Computed values

PBEsol+SOC gives KFeCl3 (C2/m) (remark: other calculations of this phase find no net moment) a magnetic moment per formula unit of 4.00 μB.
r²SCAN predicts that Zn2Sc2O5 (P21/c) has a magnetic moment per formula unit of 0.00 μB.
HISS predicts that NiCr2SnO6 (R3) (remark: another spin order may be lower) has a magnetic moment per formula unit of 4.0 μB.
r²SCAN+SOC predicts that GdIn2 (P6/mmm) (remark: another spin order may be lower) has a magnetic moment per formula unit of 7.24 μB.